At the rVV10 level, SbTaS4 (space group #187) shows a unit cell volume of 130.9 Å³, a number of atoms in the cell of 6 and a volume per atom of 21.82 Å³.
At the DFT (r2SCAN) level, Rb2TiF6 (space group #186) shows a unit cell volume (Z = 2) of 299.9 Å³.
At the revPBE level, GaAlCO (space group #156) shows a unit cell volume of 50.34 Å³ and a number of formula units Z of 1.
According to DFT (r2SCAN), Li5CuSbAs (space group #51) has a unit cell volume of 274.2 Å³, a number of formula units Z of 2 and a volume per atom of 17.14 Å³.
According to EAM (force field), AgCuAl2 (space group Cm) (remark: doubtful: it relaxed to a cell whose proportions differ from the given one's by over 8%) has a unit cell volume (8 atoms) of 125.5 Å³.
According to SCAN0, Li2TlAsSe4 (space group #121) has a unit cell volume (Z = 2) of 406.2 Å³.
According to rSCAN, TaNbAgNi (space group P4mm) has a unit cell volume of 64.06 Å³ and a number of formula units Z of 1.
According to DFT (r2SCAN), La2PtP2 (space group #62) has a unit cell volume of 486.4 Å³, a number of formula units Z of 4 and a volume per atom of 24.32 Å³.
According to BEEF-vdW, V3RuTe6 (space group R-3) (remark: not the ground state) has a unit cell volume (hexagonal axes, 30 atoms) of 733.4 Å³ and a volume per atom of 24.45 Å³.
According to DFT-PBE, BaPb2Zn3O6 (space group #5) has a unit cell volume (Z = 2) of 399.4 Å³.
According to hybrid DFT (HSE06), MgZnSe2 (space group R3m) has a unit cell volume (hexagonal axes) of 593.5 Å³ and a number of formula units Z of 6.
At the MACE-MPA-0 (machine-learned potential) level, Ni2AgGe (space group #225) shows a unit cell volume of 213.8 Å³ and a number of atoms in the cell of 16.
At the r2SCAN+D3(BJ)-ATM+SOC level, Bi2SSe2 (space group #12) shows a unit cell volume of 280.3 Å³ and a number of formula units Z of 2.
According to r2SCAN+rVV10, Ru2I3Cl3 (space group #6) has a unit cell volume (8 atoms) of 225.2 Å³.
At the hybrid DFT (HSE06) level, Ru2NiSnSi2 (space group #123) shows a unit cell volume (6 atoms) of 79.93 Å³.
At the r2SCANh level, BaSnS2 (space group #14) shows a unit cell volume (16 atoms) of 473.3 Å³.